r2SCAN+rVV10 gives Sr₂Bi₂O₂Te₃ [C2/m] a bulk-to-shear modulus ratio of 1.91, a longitudinal acoustic velocity of 3.09 km s⁻¹, a transverse sound velocity of 1.72 km s⁻¹, an average sound speed v_avg of 1.91 km s⁻¹, a Debye characteristic temperature of 188 K and a minimal lattice thermal conductivity (k_min) of 0.39 W/(m·K).
r2SCAN gives Cu₂ZnO₄ [R3m] (calculated at 600 K) a frequency at which the normalised accumulated lattice thermal conductivity reaches 50% of 65 cm⁻¹ and a frequency at which the normalised accumulated lattice thermal conductivity reaches 90% of 186 cm⁻¹.
r2SCAN gives PdLi₄ [Immm] a density of 2.768 g/cm^3, a nearest-neighbor distance averaged over all atoms of 2.569 Å, a lattice parameter along the a axis of 2.880 Å, a lattice parameter b of 3.858 Å, a cell parameter along the c axis of 14.49 Å and a mean bond length between the Li site and its 12 nearest neighbours of 2.872 Å.
r2SCAN gives RhTeS₂ [R3̄m] a spectral extent of optical hyperbolicity of 0.42 eV and an average interband contribution to Im(ε) in the 800–2500 nm range of 12.
r2SCAN+D3(BJ) gives NbV₃O₁₀ [Pm] a harmonic mean of the directional hole effective masses of 2.171 m₀ and a max. Γ phonon freq. (computed cell) of 1023 cm⁻¹.
r2SCAN predicts that CdTe(110) covered by TiAl has a γ_int of 0.85 J/m^2.
HSE06 gives Cs₂Mo₃O₉(TeO₃) [P6₃] a computed band gap of 3.88 eV.
PBEsol+DMFT at 600 K with a fixed double counting, paramagnetic gives Dy₃FeSi₂ [Pnma] (remark: 4f levels left out; 4f moments left out) a PM-state E_gap (DMFT) of 0.0 eV, a ratio of the DMFT effective mass to the band mass of 1.42, a Sommerfeld constant per formula unit calculated within DMFT of 26.4 mJ/(mol K²), an instantaneous on-site magnetic moment m_inst (DMFT) of 1.972 Bohr magnetons and a DMFT persistent local moment of 0.88 Bohr magnetons.
r2SCAN predicts that Ca₂Mg₂CuP₃ [P6₃/mmc] has a maximum polar-mode LO frequency ω_LO of 392 cm⁻¹.
r2SCAN predicts that SrNi2Zn3 [Cmcm] has a bulk modulus K of 82 GPa.
BEEF-vdW predicts that CaPbMo₂O₈ [I4̄] has a k (193 nm) of 1.140.
r2SCAN shifted to the HSE06 gap gives Sr₆FeN₅ [P6₃/mcm] a long-wavelength limit of the optical refractive index n_∞ of 2.50, an electronic part of the relative permittivity (ε_el) of 6.26, a n(589 nm) of 2.44, a static electronic birefringence of 0.301, a double refraction for 589 nm light of 0.101 and an absorption threshold for vertical transitions at α = 1 μm⁻¹ of 1.22 eV.
PBEsol predicts that LiTiZr₂O₆ [I4/m] (in the unit cell of LiTiPb₂O₆) has a net magnetic moment μ of 0.01 μ_B/atom.
r2SCAN0 predicts that CsAgSnCl₆ [P312] has a computed band gap of 4.37 eV.
SevenNet-l3i5 (machine-learned potential) gives Si₅CGe₄ [R3m] (-1% strain applied along the [0001] axis) a strain energy of 0.877 meV/atom and an axial stress under uniaxial loading (tensile positive) of -1.435 GPa.
r2SCAN gives Mg₃Au₈ [C2/m] a product of resistivity and electron mean free path along the least favourable axis of 15.1 ×10⁻¹⁶ Ω m².